At the r2SCAN meta-GGA level, tetragonal CoMn$_2$Zn (space group P4mm) shows a number of electrons in occupied 3d states per Mn atom of 5.7, a centroid of the occupied Mn 3d PDOS (E$_F$ = 0) of -3.08 eV, a number of electrons in occupied 3d states per Co atom of 7.9, a centroid of the occupied Co 3d PDOS (E$_F$ = 0) of -1.99 eV, a number of electrons in occupied 3d states per Zn atom of 9.9 and a centroid of the occupied Zn 3d PDOS (E$_F$ = 0) of -7.47 eV.
At the r2SCAN meta-GGA level, the trigonal CuO$_2$Ti$_4$(10-11) surface (space group P-3m1) shows a surface energy of 1.61 J/m².
At the PET-OMat-S (machine-learned potential) level, orthorhombic Au$_3$Se$_4$Ta (space group Imm2) (remark: doubtful: it relaxed to a cell whose proportions differ from the given one's by over 8%) shows a V/N of 36.3 Å³/atom.
According to r2SCAN meta-GGA, CuGaSeS (space group I212121) has a G-modulus of 35 GPa and an elastic modulus (E) of 92 GPa.
At the r2SCAN meta-GGA level, B1 GaN shows a G-modulus of 163 GPa, an elastic modulus (E) of 400 GPa, a transverse contraction ratio of 0.23, a density of 7.42 g cm⁻³, a bulk modulus (K) of 244 GPa and a universal anisotropy factor A$_U$ of 1.1. As measured, it has a bulk modulus of 208 GPa (NaCl type, bulk material, high-pressure phase, high-pressure X-ray diffraction). As measured, GaN (P63mc) has a Young's modulus of 290 GPa and a Poisson's ratio of 0.23 (biaxial strain, survey of literature data, x-ray lattice strain). As measured, GaN (wurtzite, P63mc) has a shear modulus of 121 GPa (single crystal, indentation) and a density of 6.1 g/cm³ (300 K).
At the r2SCAN+rVV10 level, hexagonal C$_6$H$_9$N$_3$S$_3$ (space group P6$_3$/m) shows an average Bader volume of C of 8.3 Å^3, an average Bader volume of H of 5.8 Å^3, an average Bader volume of N of 14.5 Å^3 and an average Bader volume of S of 24.8 Å^3.
According to r2SCAN meta-GGA, tetragonal CuGe$_4$Ni$_3$Sr$_2$ (space group P-4m2) has a number of electrons in occupied 4p states per Ge atom of 3.3 and a centroid of the occupied Ge 4p PDOS (E$_F$ = 0) of -2.94 eV.
According to r2SCAN with HSE06 band edges, a sulfur-on-boron antisite defect (S$_\text{B}$) in monoclinic B$_2$S$_4$Sr (space group P2$_1$/c) (4e (0.27, 0.73, 0.82), under optimal growth conditions for forming this defect) (remark: further charges may be stable) has a charge-state -3 formation energy (E$_F$ at the VB maximum) of 8.58 eV.
According to r2SCAN+U+rVV10 shifted to the HSE06 gap, triclinic CoCu$_2$F$_8$ (space group P-1) has a calculated onset energy in excess of the band gap E$_g$ of 0.00 eV, a lowest photon energy with direct absorption coefficient α$_{dir}$ ≥ 10 μm⁻¹ of 0.79 eV, an α at 589 nm (direct transitions only) of 0.43 per μm and a η$_{max}$ of an ideal 0.5 μm thick solar cell (direct transitions only) of 17.9 %.
According to r2SCAN with HSE06 band edges, interstitial oxygen (O$_\text{i}$) in brannerite-type O$_6$V$_2$Zn (remark: further charges may be stable) has a (2+/0) defect level above the top of the valence band of 1.38 eV, a (2+/0) defect level below the bottom of the conduction band of 2.43 eV, a (0/2-) defect level above the top of the valence band of 2.71 eV and a (0/2-) defect level below the bottom of the conduction band of 1.11 eV.
According to r2SCAN+rVV10, triclinic C$_{10}$H$_{13}$AgO$_2$S$_2$ (space group P-1) has an E$_{form}$ of -0.19 eV/atom.
According to r2SCAN+U, cubic AgMn$_7$O$_{12}$ (space group Im-3) has a magnetic moment of 1.30 μB per atom.
At the r2SCAN meta-GGA level, the triclinic Br$_{24}$Li$_6$Sn$_8$Tl(-1 1 1) surface (space group P-1) shows a surface energy of 0.12 J/m².
According to HSE06 hybrid DFT, the gallium–gallium complex (Ga$_\text{As}$–Ga$_\text{As}$) in zinc blende AsGa has a pair binding energy (Fermi energy at the valence band edge, > 0 is attractive) of 0.61 eV, a pair binding energy (Fermi energy at mid-gap, > 0 is attractive) of 0.70 eV, a pair binding energy (Fermi energy at the conduction band edge, > 0 is attractive) of -0.56 eV and a pair binding energy (neutral pair from neutral constituents, > 0 is attractive) of 0.73 eV.
At the r2SCAN+rVV10 shifted to the HSE06 gap level, hexagonal ClOTl$_3$ (space group P6$_3$/mmc) shows a calculated onset energy in excess of the band gap E$_g$ of 0.01 eV, a lowest photon energy with direct absorption coefficient α$_{dir}$ ≥ 10 μm⁻¹ of 2.57 eV, an α at 589 nm (direct transitions only) of 3.9 per μm and a η$_{max}$ of an ideal 0.5 μm thick solar cell (direct transitions only) of 22.6 %.
At the r2SCAN+U level, TiW2O6 (space group P3m1) shows an E$_{form}$ of -2.28 eV/atom.
At the r2SCAN+U+rVV10 level, trigonal Br$_3$Cl$_4$CsW$_3$ (space group P-31c) shows a magnetic moment of 0.00 μB per atom.
At the r2SCAN+rVV10 level, rhombohedral Cl$_6$Ga$_2$RbSc (space group R3) shows an average Bader volume of Rb of 27.6 Å^3, an average Bader volume of Sc of 9.8 Å^3, an average Bader volume of Ga of 25.2 Å^3 and an average Bader volume of Cl of 33.3 Å^3.
At the r2SCAN + spin-orbit coupling level, monoclinic Ba$_4$BiBr$_2$P (space group P2/m) shows a valence-band spin-splitting energy of 0.00 meV, a spin-splitting coefficient α$_{VB}$ of 0.00 eV Å, an energy separation of the spin-split conduction bands of 0.00 meV and a conduction-band spin-splitting constant α of 0.00 eV Å.
According to r2SCAN+U, trigonal AsCrO$_6$Pa (space group P-31c) has a Cr magnetic moment of 2.29 Bohr magnetons, an As magnetic moment of -0.13 Bohr magnetons and an O magnetic moment of -0.06 Bohr magnetons.
According to SOGGA, the neutral carbon interstitial (C$_\text{i}$) in orthorhombic Ta$_3$W$_{13}$ (space group Amm2) (32-atom supercell, Ta-rich conditions) (remark: doubtful: it includes the strain energy of another functional's geometry) has an energy of formation of 1.06 eV.
At the r2SCAN + spin-orbit coupling level, mobile holes (h⁺) in triclinic C$_8$H$_8$CaO$_8$ (space group P-1) (remark: The holes are so heavy that they may hop rather than move in bands, which the calculation assumes) shows a peak thermoelectric power factor per relaxation time at 300 K of 0.45 ×10¹⁰ W/(m K² s), a peak thermoelectric power factor per relaxation time at 600 K of 0.29 ×10¹⁰ W/(m K² s) and a peak thermoelectric power factor per relaxation time at 900 K of 0.25 ×10¹⁰ W/(m K² s).
At the r2SCAN meta-GGA level, tetragonal Mo$_3$V$_5$ (space group P4/mmm) shows a number of electrons in occupied 3d states per V atom of 3.9, a centroid of the occupied V 3d PDOS (E$_F$ = 0) of -1.46 eV, a number of electrons in occupied 4d states per Mo atom of 5.4 and a centroid of the occupied Mo 4d PDOS (E$_F$ = 0) of -2.14 eV.
According to r2SCAN meta-GGA, MgHf2Ag (space group P4mm) has a product of resistivity and electron mean free path along the least favourable axis of 22.4 ×10⁻¹⁶ Ω m².
At the HSE06 hybrid DFT level, C6H12CuN4OS2 (space group Cc) shows a calculated band gap of 3.63 eV.
According to r2SCAN with HSE06's shift, amorphous Al53B39P8 oxide (remark: a learned potential made the glass) has a calculated Tauc gap of 6.829 eV and an index of refraction at 633 nm of 1.575.
According to r2SCAN meta-GGA, triclinic Mg$_2$N$_3$Tc (space group P-1) has an E(VB) − E(VB−1) in the spin channel of the valence-band maximum of 0.17 eV.
According to r2SCAN meta-GGA, orthorhombic Ag$_2$GeMgS$_4$ (space group Pmn2$_1$) (remark: signs depend on the cell's orientation) has a piezoelectric constant e$_{15}$ of -0.14 C/m2, a piezoelectric constant e$_{24}$ of -0.21 C/m2, a piezoelectric constant e$_{31}$ of -0.17 C/m2, a piezoelectric constant e$_{32}$ of -0.19 C/m2 and a piezoelectric constant e$_{33}$ of 0.39 C/m2.
According to r2SCAN meta-GGA, orthorhombic Ga$_5$P$_3$SSe$_2$ (space group Pmm2) (evaluated at temperature T = 300 K) has a 50% thermal conductivity accumulation frequency of 56 1/cm and a 90% thermal conductivity accumulation frequency of 105 1/cm.
According to r2SCAN+rVV10 with dielectric-dependent hybrid r2SCAN band edges, a film of tetragonal InGaP$_2$(100) [zincblende (110)] on tetragonal InGaAs$_2$(112) [zincblende (110)], fit 3 (remark: not checked against measurements) has a ΔE$_v$ (InGaP$_2$ relative to InGaAs$_2$) of -0.50 eV and a ΔE$_c$ (InGaP$_2$ relative to InGaAs$_2$) of 0.81 eV.
According to r2SCAN meta-GGA, orthorhombic IrPt$_2$V$_3$ (space group Imma) has a closest V–Ir contact distance of 2.65 Å, a closest V–Pt contact distance of 2.69 Å and a nearest-neighbour spacing d(Pt–Pt) of 2.70 Å.
At the r2SCAN meta-GGA level, trigonal Al$_8$CaMg$_3$ (space group P3m1) shows a color coordinate L* of 91, a CIELAB a* of 1, a CIELAB b* of 0.00 and a chroma C* of 1.